{"compound": "trigonal NaPbCrF6", "space_group": "P-31c", "method": "r2SCAN+U", "J_s [T]": 0.26}
{"compound": "triclinic AgV2(P2O7)2", "space_group": "P-1", "method": "r2SCAN+U", "J_s [T]": 0.14}
{"compound": "tetragonal Mn2CoB2", "space_group": "P4/mbm", "method": "DFT-r2SCAN", "J_s [T]": 1.78, "P(E_F) [%]": 48}
{"compound": "tetragonal Ac3Cu2AmO8", "space_group": "P4mm", "method": "DFT-r2SCAN", "J_s [T]": 0.29, "P(E_F) [%]": 73}
{"compound": "rhombohedral SrCr4Se8", "space_group": "R-3m", "method": "r2SCAN+rVV10", "J_s [T]": 0.38, "P(E_F) [%]": 71}
{"compound": "Na2CrSb2S6", "space_group": "C2/m", "method": "DFT-r2SCAN", "J_s [T]": 0.10, "P(E_F) [%]": 47}
{"compound": "Hf2FeCo3", "space_group": "R-3m", "method": "DFT-r2SCAN", "J_s [T]": 0.73, "P(E_F) [%]": -26}
{"compound": "orthorhombic Ni4PtCu", "space_group": "Cmmm", "method": "DFT-r2SCAN", "J_s [T]": 0.53, "P(E_F) [%]": -75}
{"compound": "orthorhombic Ba6Pd3O", "space_group": "Cmc21", "method": "DFT-r2SCAN", "J_s [T]": 0.027, "P(E_F) [%]": -14}
{"compound": "tetragonal BaLaSb", "space_group": "I4/mmm", "method": "r2SCAN+rVV10", "J_s [T]": 0.079, "P(E_F) [%]": 38}
{"compound": "LiSrMoF6", "space_group": "P312", "method": "r2SCAN+U", "J_s [T]": 0.27}
{"compound": "orthorhombic YCo3", "space_group": "Cmcm", "method": "DFT-r2SCAN", "J_s [T]": 0.83, "P(E_F) [%]": -36, "lab value": "YCo3 (R-3m): saturation moment per atom = 0.38 μB (crystalline, average Co moment)"}
{"compound": "monoclinic Sr2NiPaO6", "space_group": "C2/m", "method": "r2SCAN+U", "J_s [T]": 0.086}
{"compound": "orthorhombic Cs3CrSe4", "space_group": "Aem2", "method": "r2SCAN+rVV10", "J_s [T]": 0.039, "P(E_F) [%]": 100}
{"compound": "monoclinic Tl2Fe2Br7", "space_group": "Cm", "method": "r2SCAN+U+rVV10", "J_s [T]": 0.030}
{"compound": "tetragonal CoRh3Ga4", "space_group": "P4/mmm", "method": "DFT-r2SCAN", "J_s [T]": 0.12, "P(E_F) [%]": 31}
{"compound": "Cs2BaNpF8", "space_group": "I-4m2", "method": "r2SCAN+U", "J_s [T]": 0.14}
{"compound": "orthorhombic Y3Ga2Al", "space_group": "Pnma", "method": "DFT-r2SCAN", "J_s [T]": 0.043, "P(E_F) [%]": 25}
{"compound": "La5Rh3Al2", "space_group": "I213", "method": "DFT-r2SCAN", "J_s [T]": 0.061, "P(E_F) [%]": 14}
{"compound": "La2Zn3", "space_group": "Cmcm", "method": "DFT-r2SCAN", "J_s [T]": 0.039, "P(E_F) [%]": 12}
{"compound": "hexagonal Cr3TeO8", "space_group": "P63mc", "method": "r2SCAN+U", "J_s [T]": 0.69}
{"compound": "trigonal Rb3LaPu2O9", "space_group": "P3m1", "method": "DFT-r2SCAN", "J_s [T]": 0.092}
{"compound": "AcScRuO6", "space_group": "P312", "method": "DFT-r2SCAN", "J_s [T]": 0.18, "P(E_F) [%]": 100}
{"compound": "tetragonal TiFePt2", "space_group": "I4/mmm", "method": "DFT-r2SCAN", "J_s [T]": 0.54, "P(E_F) [%]": -19}